{"compound": "Li5PTe", "space_group": "P4/mmm, No. 123", "method": "RPA@r2SCAN", "formation energy [eV/atom]": -0.89}